First-principles data

compound; space group; system; functional; orientation-averaged linear thermal expansion coefficient αL(300 K) [×10⁻⁶ K⁻¹]; overall Grueneisen parameter (T = 300 K); constant-pressure heat capacity at 300 K [J/(mol K)]; 298.15 K entropy [J/(mol K)]; experimental value
Mo3W; Fm-3m; -; PET-OMAD-S (machine-learned potential); 5.322; 1.708; 94.16; 120.40; -
TlBiTe₂ (thallium bismuth telluride); No. 12; -; PBEsol; 19.26; 1.644; 101.52; 219.16; -
CsCl-type LiAg; -; -; PBEsol; 31.32; 1.925; 47.26; 67.14; -
zinc-blende beryllium selenide (BeSe); -; -; PBEsol; 6.674; 0.830; 39.48; 43.26; -
ordered Mg₂Sn₀.₇₅Si₀.₂₅; No. 221; -; PET-OMAD-S (machine-learned potential); 15.55; 1.237; 71.43; 99.57; -
B1 yttrium monoselenide (YSe); -; -; PBEsol; 13.08; 1.982; 49.52; 74.90; -
Pt (platinum); No. 225; -; PBEsol; 8.271; 2.572; 25.79; 40.69; linear thermal expansion coefficient = 9 10⁻⁶/K (at STP), Grüneisen parameter = 2.54 (derived from expansion, compressibility and heat capacity), heat capacity = 26.1 J/(mol K) (at STP), standard entropy = 41.63 J/(mol K) (298.15 K)
NiGa; No. 166; -; PBEsol; 16.94; 2.681; 49.88; 70.12; NiGa (Pm-3m): linear thermal expansion coefficient = 15.7 10⁻⁶/K (293 K, provisional recommended values)
OsSi (osmium monosilicide); No. 221; -; PET-OMAD-S (machine-learned potential); 8.123; 2.386; 45.26; 53.66; -
rock-salt lead telluride (PbTe); -; -; PET-OMAD-S (machine-learned potential); 24.94; 2.481; 52.14; 111.06; linear thermal expansion coefficient = 19.8 10⁻⁶/K (cubic, 300 K), Grüneisen parameter = 2.03 (rocksalt, X-ray diffraction), heat capacity = 50.5 J/(mol K) (298 K), standard entropy = 110 J/(mol K) (altaite, 298.15 K)
rock-salt ZrN; Fm-3m; at 10 GPa; PBEsol; 5.043; 1.681; 38.94; 35.62; "ZrN (B1 (NaCl), Fm-3m) at ambient pressure: linear thermal expansion coefficient = 7.2 10⁻⁶/K; ZrN (Fm-3m) at ambient pressure: heat capacity = 40.44 J/(mol K) (298.15 K), standard entropy = 9.29 cal/(mol K) (298 K, S298 - S0, without zero-point entropy)"
c-boron phosphide (BP); -; -; PET-OMAD-S (machine-learned potential); 2.808; 0.619; 30.26; 21.50; linear thermal expansion coefficient = 2.9 10⁻⁶/K (300 K), heat capacity = 29.6 J/(mol K) (cubic), standard entropy = 27 J/(mol K)